Ag₂HgGeTe₄ (I-42m) by DFT (PBEsol) -> volume of the unit cell (Z = 2) 500.1 Å³
silicon (Si) by DFT (PBEsol) -> volume of the unit cell 160.4 Å³, number of atoms in the cell 8, volume per atom 20.05 Å³
Si2ON2 (Imm2) by r2SCAN+rVV10 -> cell volume V (Z = 2) 118.2 Å³
Nb₃Cr (Fm-3m) by SOGGA -> unit cell volume 252.2 Å³, number of atoms in the cell 16
Al₂AsSb (P3m1) by WC -> conventional cell volume 311.2 Å³, number of formula units Z 3
C₁₃H₁₈N₄O₂ (P-1) by r2SCAN+rVV10 -> unit cell volume (Z = 2) 623.8 Å³, volume per atom 8.430 Å³
Cu2CoAl (P-3m1) by PET-OMat-S (machine-learned potential) -> unit cell volume (4 atoms) 49.60 Å³
HgCdTe2 (P-4m2) by DFT (PBE) -> unit cell volume 145.4 Å³, number of formula units Z 1
MnO₂H (C2/m) by r2SCAN meta-GGA -> volume of the conventional unit cell (8 atoms) 72.00 Å³, volume per atom 9.000 Å³
NaSbSe₂ (R-3m) by HSE06 hybrid DFT -> unit-cell volume (hexagonal axes) 308.7 Å³, number of formula units Z 3, volume per atom 25.72 Å³
Rb2ZrF6 (P-3m1) by optB88-vdW -> volume of the conventional unit cell 154.6 Å³, number of formula units Z 1
BaPdSb (P-6m2) by AM05 -> cell volume 87.81 Å³, number of atoms in the cell 3
V₂Mo₃ (R-3m) by r2SCAN meta-GGA -> conventional cell volume (hexagonal axes, Z = 3) 219.3 Å³, volume per atom 14.62 Å³
C36 TiCo₂ by MEAM (force field) -> cell volume 291.4 Å³, number of atoms in the cell 24, volume per atom 12.14 Å³
lead metasilicate (PbSiO₃) (R32) by revPBE -> unit cell volume (hexagonal axes, 30 atoms) 372.2 Å³
Ta4InC2As (P-6m2) by r2SCAN+SOC -> conventional cell volume (Z = 1) 119.2 Å³